Calculated properties

cubic CsKSe (F-43m, No. 216); TASK; m<sub>e</sub>* 0.41 m_e
rhombohedral Mg<sub>2</sub>CdZn<sub>4</sub>O<sub>7</sub> (R3m, No. 160), under uniaxial strain of -1.5% in the [0001] direction; DFT (r2SCAN); m<sub>e</sub>* 0.24 m_e
monoclinic RbInSnAs<sub>2</sub> (C2/m, No. 12); r2SCAN+rVV10; m<sub>e</sub>* 0.25 m_e
SrCu2CdF8 (I-4); DFT (r2SCAN); m<sub>e</sub>* 15.00 m_e
tetragonal Rb<sub>2</sub>SnBr<sub>2</sub>I<sub>2</sub> (I4/mmm, No. 139), with the lattice vectors of Rb<sub>2</sub>GeBr<sub>2</sub>I<sub>2</sub>; DFT (PBEsol); m<sub>e</sub>* 0.08 m_e
monoclinic Bi<sub>2</sub>SnS<sub>4</sub> (C2/m, No. 12); r2SCAN+rVV10; m<sub>e</sub>* 0.32 m_e
orthorhombic BeHgCdO<sub>3</sub> (Imm2, No. 44); hybrid DFT (HSE06); m<sub>e</sub>* 0.18 m_e
CO2 (P42/mnm), at 2 GPa; SCAN+rVV10; m<sub>e</sub>* 0.83 m_e
monoclinic AcLaTl<sub>2</sub>Te<sub>3</sub>Se (C2/m, No. 12), (001) biaxial strain, ε = +0.5%; hybrid DFT (HSE06); m<sub>e</sub>* 0.66 m_e
Sc4GaAlN6 (Amm2); TM; m<sub>e</sub>* 0.31 m_e
Rb3CeSc2S6 (C2/m); r2SCAN+rVV10; m<sub>e</sub>* 0.82 m_e
monoclinic K<sub>3</sub>PmY<sub>2</sub>Se<sub>6</sub> (C2/m, No. 12); r2SCAN+rVV10; m<sub>e</sub>* 0.54 m_e
monoclinic C<sub>6</sub>H<sub>5</sub>CuN<sub>4</sub>O<sub>2</sub>S (P2<sub>1</sub>/c, No. 14); r2SCAN+rVV10; m<sub>e</sub>* 5.00 m_e
triclinic AlGeO<sub>2</sub>(AsO<sub>4</sub>) (P1, No. 1); r2SCAN+rVV10; m<sub>e</sub>* 0.49 m_e
orthorhombic BeSiN<sub>2</sub>, (001) biaxial strain, ε = +0.75%; hybrid DFT (HSE06); m<sub>e</sub>* 0.46 m_e
triclinic Tl<sub>2</sub>SiSe<sub>3</sub> (P-1, No. 2); r2SCAN+rVV10; m<sub>e</sub>* 0.47 m_e
triclinic C<sub>13</sub>H<sub>16</sub>O<sub>2</sub> (P-1, No. 2); r2SCAN+rVV10; m<sub>e</sub>* 16.00 m_e
half-Heusler TmNiBi; DFT (r2SCAN); m<sub>e</sub>* 0.58 m_e
monoclinic ordered WS<sub>1.5</sub>Te<sub>0.25</sub>Se<sub>0.25</sub> (Cm, No. 8); r2SCAN+rVV10; m<sub>e</sub>* 0.54 m_e
monoclinic Hg<sub>2</sub>ReO<sub>5</sub>(OH) (Cm, No. 8); r2SCAN+rVV10; m<sub>e</sub>* 0.67 m_e
cubic NbPtAl (F-43m, No. 216); DFT (r2SCAN); m<sub>e</sub>* 0.09 m_e
monoclinic ZnCrO(PO<sub>4</sub>) (C2/c, No. 15); r2SCAN+U; m<sub>e</sub>* 2.50 m_e
monoclinic SnSSe (C2/c, No. 15), 2D slab, number of layers: 2; DFT (LDA) (remark: doubtful); m<sub>e</sub>* 0.33 m_e
tetragonal Ba<sub>3</sub>Hf<sub>2</sub>S<sub>7</sub> (I4/mmm, No. 139), +1.2% [110]/[001] shear strain; MS1; m<sub>e</sub>* 0.27 m_e
Zn2Ga3ScO8 (R-3m); DFT (LDA); m<sub>e</sub>* 0.26 m_e
cubic Sc<sub>2</sub>GeSe<sub>4</sub> (Fd-3m, No. 227); DFT (LDA); m<sub>e</sub>* 0.54 m_e
monoclinic RbBeGaBr<sub>4</sub> (P2<sub>1</sub>/m, No. 11); r2SCAN+rVV10; m<sub>e</sub>* 0.71 m_e
LuAgSe2 (P-3m1); DFT (r2SCAN); m<sub>e</sub>* 0.62 m_e
triclinic KCu<sub>2</sub>TiCl<sub>8</sub> (P-1, No. 2); r2SCAN+U+rVV10; m<sub>e</sub>* 6.50 m_e
orthorhombic ordered HfSe<sub>1.5</sub>S<sub>0.5</sub> (Pmn2<sub>1</sub>, No. 31); r2SCAN+rVV10; m<sub>e</sub>* 0.69 m_e
C2H7Cl2MnNO2 (C2/c); r2SCAN+U+rVV10; m<sub>e</sub>* 7.20 m_e
rhombohedral ZnInSbTe (R3m, No. 160), with the lattice vectors of ZnInAsTe; DFT (PBEsol); m<sub>e</sub>* 0.08 m_e